Simulation summary

1. Na3Li4Zn3Cl13 (space group No. 173): r2SCAN meta-GGA lowest principal piezoelectric d coefficient (E ∥ polar axis) -5.0 pC/N, maximum thickness-shear electromechanical coupling coefficient k² 4.0 %, max. clamped-film piezoelectric constant e31,f 0.18 C/m², highest thin-film figure of merit for energy harvesting (e31,f²/ε) 0.7 GPa